LDA run on Ti3AlN4 (Pm-3m) finished: cell volume (8 atoms) = 71.91 Å³, volume per atom = 8.988 Å³
r2SCAN run on γ-nickel finished: cell volume = 42.10 Å³, number of atoms in the cell = 4
PBEsol run on Ta8Nb2C5 (C2/m) finished: cell volume = 409.6 Å³, number of atoms in the cell = 30
MACE-MPA-0 (machine-learned potential) run on ScCoP (Pnma) finished: cell volume (Z = 4) = 161.6 Å³, volume per atom = 13.46 Å³
PBEsol run on TiTaSi4 (P21/m) finished: cell volume (12 atoms) = 171.6 Å³
PBEsol run on K2AuAs (Cmcm) finished: cell volume = 459.7 Å³, number of atoms in the cell = 16
r2SCAN+D4 run on SiSe2 (silicon(IV) selenide) (P21/c) finished: cell volume (12 atoms) = 323.0 Å³
r2SCAN run on Sc4As3S (Cmmm) finished: cell volume = 317.3 Å³, number of atoms in the cell = 16, volume per atom = 19.83 Å³
MACE-MPA-0 (machine-learned potential) run on Zr2FePt3 (R-3m) finished: cell volume (hexagonal axes) = 307.0 Å³, number of atoms in the cell = 18
PBE run on TiAl3 (titanium trialuminide) (P63/mmc) finished: cell volume = 127.0 Å³, number of atoms in the cell = 8
PBEsol run on CrP (I4/mmm) finished: cell volume (4 atoms) = 54.50 Å³
PBEsol run on Ba3Pb3Sr2Ta4O18 (P-6) finished: cell volume = 481.2 Å³, number of formula units Z = 1, volume per atom = 16.04 Å³
r2SCAN+D3(BJ) run on TiS3 (titanium trisulphide) (P21/m) finished: cell volume (Z = 2) = 147.3 Å³
r2SCAN run on YScNi2Sb2 (Pm) finished: cell volume = 478.8 Å³, number of formula units Z = 4
r2SCAN run on CsTa2WS6 (P63/mcm) finished: cell volume (20 atoms) = 510.8 Å³
r2SCAN+U run on AgCo2Cl6 (P21/m) finished: cell volume (Z = 2) = 421.6 Å³, volume per atom = 23.42 Å³
GAM run on Rb3SeF (Pm-3m) finished: cell volume = 164.8 Å³, number of atoms in the cell = 5
r2SCAN run on La2Au4Zn3Ge (P-4m2) finished: cell volume (10 atoms) = 207.1 Å³, volume per atom = 20.71 Å³
PBE run on IrCo2PdSi8 (P4/mmm) finished: cell volume = 171.9 Å³, number of atoms in the cell = 12, volume per atom = 14.32 Å³
r2SCAN+U run on InTiO3 (P-1) finished: cell volume (Z = 2) = 118.3 Å³
PET-MAD-S 1.6 (machine-learned potential) run on Cd8S2Se3Te3 (Pm) finished: cell volume (16 atoms) = 482.8 Å³, volume per atom = 30.18 Å³
r2SCAN run on MgAl2O4 spinel (Fd-3m) finished: cell volume (Z = 8) = 528.6 Å³
PBE0+SOC run on In2AsSb (I-42d) finished: cell volume (16 atoms) = 503.7 Å³, volume per atom = 31.48 Å³
PET-OMat-S (machine-learned potential) run on In3GaSb4 (Amm2) finished: cell volume (16 atoms) = 559.0 Å³
PET-OMat-S (machine-learned potential) run on SnGe5 (P3m1) finished: cell volume (6 atoms) = 156.2 Å³
PBEsol run on CsKSe (P4/nmm) finished: cell volume = 231.0 Å³, number of atoms in the cell = 6
rSCAN run on rock-salt zirconium(III) nitride finished: cell volume (8 atoms) = 96.16 Å³, volume per atom = 12.02 Å³
r2SCAN run on Na2La2Ti2SiO10 (I4/mmm) finished: cell volume = 402.6 Å³, number of formula units Z = 2
r2SCAN run on Ru3Ge4Sb3 (Im-3m) finished: cell volume = 728.4 Å³, number of atoms in the cell = 40
PBEsol run on CsAu (caesium auride) (Fm-3m) finished: cell volume = 361.7 Å³, number of formula units Z = 4
r2SCAN run on Ni4SiGe3 (Pmn21) finished: cell volume = 207.1 Å³, number of atoms in the cell = 16, volume per atom = 12.94 Å³
PET-OMat-S (machine-learned potential) run on ZrHfO4 (P-4m2) finished: cell volume = 68.40 Å³, number of formula units Z = 1